Calculated properties

We ran rVV10 on Tl4ICl3 (space group Cm) and found that its unit cell volume is 529.9 Å³, its number of formula units Z is 2 and its volume per atom is 33.12 Å³.
When Ag₂SnSe₂S (space group #36) is calculated with HSE06+D3, the volume of the unit cell (Z = 4) is 610.3 Å³ and the volume per atom is 25.43 Å³.
When MnIrBr₆ (space group #148) is calculated with HSE06 (remark: doubtful), the conventional cell volume (hexagonal axes, Z = 3) is 638.5 Å³.
We ran SevenNet-l3i5 (machine-learned potential) on InGa₆N₃As₄ (space group #160) and found that its volume of the conventional unit cell (hexagonal axes, 42 atoms) is 791.9 Å³.
When ScIrBi (space group F-43m) is calculated with r²SCAN, the cell volume (Z = 4) is 267.1 Å³.
When ZrNI (space group R-3m) is calculated with r2SCAN+D4, the unit-cell volume (hexagonal axes, Z = 6) is 383.9 Å³.
When BiTaO₄ (space group #88) is calculated with MACE-MPA-0+D3(BJ) (machine-learned potential), the conventional cell volume (24 atoms) is 320.2 Å³.
When IrIn₅ (space group #140) is calculated with PET-OMat-S (machine-learned potential), the cell volume is 557.0 Å³ and the number of atoms in the cell is 24.
We ran r²SCAN on Al4N2AsSb (space group Pmm2) and found that its volume of the conventional unit cell is 132.8 Å³ and its number of formula units Z is 1.
When La₄PTeSe₂ (space group #10) is calculated with MACE-MPA-0 (machine-learned potential), the cell volume V (8 atoms) is 237.0 Å³.
We ran r2SCAN+SOC on ordered In₀.₅Ga₀.₂₅Al₀.₂₅Sb (space group #82) and found that its volume of the unit cell is 511.8 Å³ and its number of atoms in the cell is 16.
We ran HSEsol on LiTaO₂ (space group #194) and found that its unit cell volume (8 atoms) is 74.08 Å³.
When VP₃ (space group #62) is calculated with r²SCAN, the volume of the unit cell (16 atoms) is 233.4 Å³.
When Mg₅PtV₁₂O₃₆ (space group #2) is calculated with r²SCAN, the unit cell volume is 609.7 Å³, the number of atoms in the cell is 54 and the volume per atom is 11.29 Å³.
We ran r2SCAN+rVV10 on Cd₆Te₅S (space group #157) and found that its cell volume is 393.7 Å³ and its number of formula units Z is 1.
When ordered Sn₀.₂₅Ge₀.₅Si₀.₂₅SeS (space group #3) is calculated with revPBE0, the volume of the unit cell (12 atoms) is 342.0 Å³.
We ran r²SCAN on Hf₄TaCuSn₃ (space group #162) and found that its unit-cell volume (Z = 2) is 355.9 Å³ and its volume per atom is 19.77 Å³.
We ran r²SCAN on ZrMo₂O₆ (space group #136) and found that its unit cell volume (18 atoms) is 214.0 Å³.
We ran r2SCAN+rVV10 on CuPtMo₂S₆ (space group #62) and found that its unit cell volume is 1390 Å³, its number of atoms in the cell is 80 and its volume per atom is 17.37 Å³.
When MgBe3Se4 (space group P-43m) is calculated with r²SCAN, the conventional cell volume (Z = 1) is 155.0 Å³ and the volume per atom is 19.38 Å³.
We ran PBEsol on MgPb₃S₃Se (space group #47) and found that its unit-cell volume is 197.0 Å³ and its number of formula units Z is 1.
When ScGa₃C (space group #221) is calculated with PBEsol, the volume of the unit cell (Z = 1) is 81.39 Å³.
When Sn₂TeCl₂ (space group #12) is calculated with r2SCAN+rVV10, the unit cell volume (20 atoms) is 600.0 Å³.
We ran PBEsol on TiPd (space group P4/nmm) and found that its volume of the conventional unit cell (Z = 2) is 61.18 Å³.
When MoP (space group #194) is calculated with PET-MAD-S 1.6 (machine-learned potential), the unit cell volume is 57.24 Å³ and the number of formula units Z is 2.
When Zn3MoN4 (space group Pmn21) is calculated with PET-OMAD-S (machine-learned potential), the volume of the conventional unit cell is 191.9 Å³, the number of formula units Z is 2 and the volume per atom is 11.99 Å³.
We ran r²SCAN on SrCaMg₄O₆ (space group #12) and found that its volume of the unit cell is 283.1 Å³ and its number of formula units Z is 2.
We ran PET-MAD-S 1.6 (machine-learned potential) on CaIn₂Bi (space group #123) and found that its cell volume V is 112.1 Å³ and its number of formula units Z is 1.
We ran r²SCAN on RbTlS (space group #156) and found that its conventional cell volume (Z = 1) is 103.6 Å³.
When RbNaZn₂Sb₂ (space group #164) is calculated with r²SCAN, the cell volume V is 177.4 Å³ and the number of formula units Z is 1.
We ran r²SCAN on Ti₃Nb₂Mn₅ (space group #129) and found that its cell volume is 274.2 Å³ and its number of atoms in the cell is 20.
When La₅Pd₂Ge₅ (space group #12) is calculated with r²SCAN, the volume of the conventional unit cell (24 atoms) is 608.9 Å³.